Calculated properties

Y2TiPt2In3 (space group Amm2) was studied in r2SCAN meta-GGA, where its modulus of rigidity equals 42.5 GPa, its Young modulus equals 111 GPa, its Poisson's ratio σ equals 0.31, its mass per unit volume equals 9.24 g/cm^3, its inverse volume compressibility equals 96.0 GPa and its universal anisotropy factor AU equals 0.36.
Within r2SCAN meta-GGA, KBe4As3 (space group P4/mmm) is found to have a modulus of rigidity of 33 GPa and a Young modulus of 81 GPa.